{"formula": "Mg₂Pd₂Sn", "sg": "No. 127", "xc": "DFT-r2SCAN", "bare conduction-electron plasma energy Ep [eV]": 5.66, "lowest unscreened intraband plasma energy over electric-field directions [eV]": 5.46, "lowest volume plasmon energy Ep [eV]": 11.67, "quasi-static Q_LSPR (−ε1/ε2) at 633 nm": 1.2, "solar energy absorption of an opaque layer [%]": 25, "T_vis of a 10 nm film [%]": 28}
{"formula": "Mn₃Cr₂Si₃O₁₂ garnet", "xc": "r2SCAN+U", "computed bandgap energy [eV]": 3.28}
{"formula": "K₃Pr₂HoO₆", "sg": "No. 12", "xc": "DFT-r2SCAN", "electron effective mass [m0]": 0.73}
{"formula": "NiCd", "sg": "No. 63", "xc": "DFT-r2SCAN", "shear elastic modulus [GPa]": 35, "E-modulus [GPa]": 96}
{"formula": "ZrWMoO₇", "sg": "No. 1", "xc": "r2SCAN+rVV10", "atomic volume [Å3/atom]": 11.8}
{"formula": "KBa₂V₂F₁₁", "sg": "No. 12", "xc": "r2SCAN+U", "EFG tensor eigenvalue Vzz for K [×10²¹ V/m²]": -1.50, "ηQ(K)": 0.20, "abs(CQ) for K [MHz]": 2.18, "highest nuclear quadrupole resonance frequency of potassium [MHz]": 1.10, "EFG tensor eigenvalue Vzz for Ba [×10²¹ V/m²]": -2.46, "ηQ(Ba)": 0.17}
{"formula": "rhombohedral lanthanum aluminate", "case": "V_La–Si_Al", "xc": "PBE0", "remark": "the host may rearrange around Si_Al–v_La(0)", "E_bind (Si_Al[+] + V_La[-] -> (Si_Al-V_La)[0], > 0 is attractive) [eV]": 0.21}
{"formula": "alpha-gallium fluoride", "case": "V_F", "xc": "r2SCAN with HSE06 band edges", "PL band width W(300 K) for hole capture by the -1 state [eV]": 0.95}
{"formula": "C24H20N2O12", "sg": "P-1", "xc": "r2SCAN+rVV10", "elastic tensor component C44 [GPa]": 11.5, "elastic tensor component C55 [GPa]": 6.8, "elastic tensor component C66 [GPa]": 6.8, "elastic tensor component C14 [GPa]": 2.2, "elastic tensor component C15 [GPa]": -3.6, "elastic tensor component C16 [GPa]": -2.7}
{"formula": "ordered Zn₀.₇₅Hg₀.₂₅S", "sg": "No. 65", "xc": "DFT-r2SCAN", "atomic volume [Å3/atom]": 17.7}
{"formula": "Ge(TeO₃)₂", "sg": "No. 14", "case": "F_O, Wyck. 4e, frac. coords [0.27, 0.71, 0.59]", "xc": "r2SCAN with HSE06 band edges", "number of singly occupied orbitals in the +1 charge state": 0.00, "number of singly occupied orbitals in the 0 charge state": 1, "number of singly occupied orbitals in the -1 charge state": 0.00}
{"formula": "HfNb₃Co₈", "sg": "No. 156", "xc": "DFT-r2SCAN", "ρλ along the worst axis [×10⁻¹⁶ Ω m²]": 20.9, "transport spin polarisation [%]": 13}
{"formula": "TaRu₃", "sg": "No. 187", "case": "dilute solid solution of copper", "xc": "DFT-r2SCAN", "remark": "it replaces Ta; with a chemical potential of -1.07 eV for the replaced atom", "E_sol relative to the pure solute element [eV]": -1.34}
{"formula": "Sn₃W(PO₄)₆", "sg": "No. 146", "xc": "r2SCAN + spin-orbit coupling", "valence-band spin-splitting energy [meV]": 7, "conduction-band spin-orbit splitting ΔSO [eV]": 0.48, "spin splitting of the conduction band [meV]": 10, "CB spin-splitting coefficient α [eV Å]": 0.09}
{"formula": "Sr₂CePtO₆", "sg": "No. 14", "xc": "DFT-r2SCAN", "energy above the convex hull [meV/atom]": 0.0, "cohesive energy of the solid [eV per atom]": 5.64, "D_calc [g/cm3]": 7.13, "formation enthalpy with spin-orbit coupling [eV per atom]": -2.626}
{"formula": "Nb₂Ge", "sg": "No. 70", "xc": "DFT-r2SCAN", "intrinsic resistivity at 300 K [μΩ cm]": 84.8}
{"formula": "ordered AlAs₀.₈Sb₀.₂", "sg": "No. 160", "xc": "DFT-r2SCAN", "hole effective mass (harmonic mean over directions) [m0]": 0.293}
{"formula": "La₂Co", "sg": "No. 12", "xc": "DFT-r2SCAN", "EFG tensor eigenvalue Vzz for Co [×10²¹ V/m²]": -9.04, "ηQ(Co)": 0.09, "abs(CQ) for Co [MHz]": 91.8, "highest nuclear quadrupole resonance frequency of cobalt [MHz]": 19.7}
{"formula": "CoNi", "sg": "R-3m", "xc": "DFT-r2SCAN", "real part ε1 of the complex permittivity for 633 nm light": -12, "imaginary part of the dielectric function at 633 nm": 21}
{"formula": "Pmn21 Cu2ZnSiS4(010) on P-3m1 CaMg2N2(0001)", "xc": "r2SCAN+rVV10", "work of separation [J m⁻²]": 1.05, "minimum interfacial distance [angstrom]": 2.04, "interfacial dipole shift [eV]": 1.54}
{"formula": "CdSbS2Cl", "sg": "Pnma", "case": "at 300 K", "xc": "DFT-r2SCAN", "median heat-carrier speed in the least thermally conductive direction [km/s]": 1.4, "median τph (heat carriers, lowest-κ direction) [ps]": 10}
{"formula": "RbHgGaF₆", "sg": "No. 149", "xc": "DFT-r2SCAN", "me* in the ab plane [m0]": 0.71, "electron effective mass along c [m0]": 1.1}
{"formula": "Zr3TiP2S4", "sg": "Pm", "xc": "rev-vdW-DF2", "atomic volume [Å3/atom]": 19.9}
{"formula": "Ge₁₇Te₂", "sg": "No. 166", "xc": "DFT-HSE06", "computed bandgap energy [eV]": 0.40}